DFT (r2SCAN) run on MnFe3P4 (Pmm2) finished: conventional cell volume (8 atoms) = 88.91 Å³
r²SCAN+rVV10 run on ScGaSb2 (Pmn21) finished: conventional cell volume = 215.4 Å³, number of atoms in the cell = 8